Simulation summary

| crystal | symmetry | functional | result |
|---|---|---|---|
| La3Au2Si4 | C2/m | r2SCAN meta-GGA | distance to the convex hull 1 meV atom⁻¹; E$_{coh}$ 5.06 eV per atom; D(E$_F$) 0.48 per eV per atom; γ$_{band}$ 10.17 mJ/(mol K²); crystallographic density D$_x$ 7.45 g/cm3; ΔE$_f$ with SOC -0.938 eV per atom |
| Ba$_3$AsI$_2$ | C2/m | r2SCAN+rVV10 | distance to the convex hull 0.0 meV atom⁻¹; E$_{coh}$ 3.83 eV per atom; D(E$_F$) 0.40 per eV per atom; γ$_{band}$ 5.58 mJ/(mol K²); crystallographic density D$_x$ 5.01 g/cm3; ΔE$_f$ with SOC -1.710 eV per atom |
| Ba3Pt4Sb4 | Immm | r2SCAN+rVV10 | distance to the convex hull 39 meV atom⁻¹; E$_{coh}$ 4.80 eV per atom; D(E$_F$) 0.32 per eV per atom; γ$_{band}$ 8.4 mJ/(mol K²); crystallographic density D$_x$ 9.40 g/cm3; ΔE$_f$ with SOC -0.923 eV per atom |
| KTiS$_2$ | R$\bar{3}$m | r2SCAN meta-GGA | distance to the convex hull 34 meV atom⁻¹; E$_{coh}$ 4.45 eV per atom; D(E$_F$) 0.29 per eV per atom; γ$_{band}$ 2.72 mJ/(mol K²); crystallographic density D$_x$ 2.99 g/cm3 |
| ScPt$_3$Ga$_3$ | R$\bar{3}$ | r2SCAN meta-GGA | distance to the convex hull 48 meV atom⁻¹; E$_{coh}$ 5.11 eV per atom; D(E$_F$) 0.26 per eV per atom; γ$_{band}$ 4.34 mJ/(mol K²); crystallographic density D$_x$ 12.03 g/cm3; ΔE$_f$ with SOC -0.865 eV per atom |
| Mg$_2$NiIrAs$_2$ | Ibam | r2SCAN meta-GGA | distance to the convex hull 91 meV atom⁻¹; E$_{coh}$ 3.94 eV per atom; D(E$_F$) 0.36 per eV per atom; γ$_{band}$ 5.16 mJ/(mol K²); crystallographic density D$_x$ 7.64 g/cm3; ΔE$_f$ with SOC -0.447 eV per atom |
| Sr$_6$Bi$_2$ON | Fm$\bar{3}$m | r2SCAN+rVV10 | distance to the convex hull 34 meV atom⁻¹; E$_{coh}$ 3.87 eV per atom; D(E$_F$) 0.23 per eV per atom; γ$_{band}$ 5.4 mJ/(mol K²); crystallographic density D$_x$ 5.86 g/cm3; ΔE$_f$ with SOC -1.416 eV per atom |
| Ca$_4$Pt$_3$ | R$\bar{3}$m | r2SCAN meta-GGA | distance to the convex hull 27 meV atom⁻¹; E$_{coh}$ 4.53 eV per atom; D(E$_F$) 0.35 per eV per atom; γ$_{band}$ 5.81 mJ/(mol K²); crystallographic density D$_x$ 7.44 g/cm3; ΔE$_f$ with SOC -0.848 eV per atom |
| Mo$_2$NiRu | P4/mmm | r2SCAN meta-GGA | distance to the convex hull 36 meV atom⁻¹; E$_{coh}$ 5.55 eV per atom; D(E$_F$) 0.65 per eV per atom; γ$_{band}$ 6.16 mJ/(mol K²); crystallographic density D$_x$ 10.65 g/cm3 |
| Ba$_4$PbSeBr$_2$ | P2/m | r2SCAN+rVV10 | distance to the convex hull 58 meV atom⁻¹; E$_{coh}$ 3.99 eV per atom; D(E$_F$) 0.22 per eV per atom; γ$_{band}$ 4.24 mJ/(mol K²); crystallographic density D$_x$ 5.20 g/cm3; ΔE$_f$ with SOC -1.791 eV per atom |
| ZrRh$_2$Ag | P4/mmm | r2SCAN meta-GGA | distance to the convex hull 84 meV atom⁻¹; E$_{coh}$ 5.39 eV per atom; D(E$_F$) 0.78 per eV per atom; γ$_{band}$ 7.40 mJ/(mol K²); crystallographic density D$_x$ 10.53 g/cm3 |
| Y$_4$Pd$_3$Si | Pmm2 | r2SCAN meta-GGA | distance to the convex hull 21 meV atom⁻¹; E$_{coh}$ 5.08 eV per atom; D(E$_F$) 0.66 per eV per atom; γ$_{band}$ 12.48 mJ/(mol K²); crystallographic density D$_x$ 6.48 g/cm3 |
| Sc$_2$ZrFeCu$_2$Al$_3$ | Amm2 | r2SCAN meta-GGA | distance to the convex hull 76 meV atom⁻¹; E$_{coh}$ 4.50 eV per atom; D(E$_F$) 0.66 per eV per atom; γ$_{band}$ 14.13 mJ/(mol K²); crystallographic density D$_x$ 4.95 g/cm3 |
| Mn3TiSe6 | R3 | r2SCAN meta-GGA | distance to the convex hull 64 meV atom⁻¹; E$_{coh}$ 3.86 eV per atom; D(E$_F$) 0.35 per eV per atom; γ$_{band}$ 8.3 mJ/(mol K²); crystallographic density D$_x$ 5.34 g/cm3 |
| SrMgCu10 | Pmmm | r2SCAN meta-GGA | distance to the convex hull 29 meV atom⁻¹; E$_{coh}$ 3.57 eV per atom; D(E$_F$) 0.30 per eV per atom; γ$_{band}$ 8.5 mJ/(mol K²); crystallographic density D$_x$ 7.09 g/cm3 |
| Zr$_3$RhN | Cmcm | r2SCAN meta-GGA | distance to the convex hull 0.0 meV atom⁻¹; E$_{coh}$ 6.66 eV per atom; D(E$_F$) 0.52 per eV per atom; γ$_{band}$ 6.15 mJ/(mol K²); crystallographic density D$_x$ 7.70 g/cm3 |
| Ba$_3$Cu$_2$Zn$_2$Sb$_4$ | P$\bar{3}$m1 | r2SCAN+rVV10 | distance to the convex hull 28 meV atom⁻¹; E$_{coh}$ 3.42 eV per atom; D(E$_F$) 0.03 per eV per atom; γ$_{band}$ 0.7 mJ/(mol K²); crystallographic density D$_x$ 6.10 g/cm3; ΔE$_f$ with SOC -0.739 eV per atom |
| Co$_3$Pt$_2$ | Fdd2 | r2SCAN meta-GGA | distance to the convex hull 98 meV atom⁻¹; E$_{coh}$ 5.14 eV per atom; D(E$_F$) 0.78 per eV per atom; γ$_{band}$ 9.25 mJ/(mol K²); crystallographic density D$_x$ 14.51 g/cm3; ΔE$_f$ with SOC -0.021 eV per atom |
| Sc$_2$NiAl | Pmm2 | r2SCAN meta-GGA | distance to the convex hull 90 meV atom⁻¹; E$_{coh}$ 4.50 eV per atom; D(E$_F$) 0.43 per eV per atom; γ$_{band}$ 4.04 mJ/(mol K²); crystallographic density D$_x$ 4.11 g/cm3 |
| V$_5$Ru$_3$ | Cmmm | r2SCAN meta-GGA | distance to the convex hull 0.0 meV atom⁻¹; E$_{coh}$ 5.65 eV per atom; D(E$_F$) 0.64 per eV per atom; γ$_{band}$ 12.16 mJ/(mol K²); crystallographic density D$_x$ 8.75 g/cm3 |
| Rb$_3$AgCu$_2$Br$_8$ | P$\bar{3}$m1 | r2SCAN+rVV10 | distance to the convex hull 43 meV atom⁻¹; E$_{coh}$ 2.91 eV per atom; D(E$_F$) 0.36 per eV per atom; γ$_{band}$ 11.9 mJ/(mol K²); crystallographic density D$_x$ 4.26 g/cm3 |
| Ta$_6$MoPt | I4/mmm | r2SCAN meta-GGA | distance to the convex hull 46 meV atom⁻¹; E$_{coh}$ 7.65 eV per atom; D(E$_F$) 0.56 per eV per atom; γ$_{band}$ 10.56 mJ/(mol K²); crystallographic density D$_x$ 16.56 g/cm3; ΔE$_f$ with SOC -0.274 eV per atom |
| Ca2Zn3InGa4 | P-4m2 | r2SCAN meta-GGA | distance to the convex hull 29 meV atom⁻¹; E$_{coh}$ 2.63 eV per atom; D(E$_F$) 0.28 per eV per atom; γ$_{band}$ 6.5 mJ/(mol K²); crystallographic density D$_x$ 5.63 g/cm3 |
| Sc$_5$Ru$_4$Pb | P4/mmm | r2SCAN meta-GGA | distance to the convex hull 0.0 meV atom⁻¹; E$_{coh}$ 5.40 eV per atom; D(E$_F$) 0.41 per eV per atom; γ$_{band}$ 9.8 mJ/(mol K²); crystallographic density D$_x$ 7.78 g/cm3; ΔE$_f$ with SOC -0.582 eV per atom |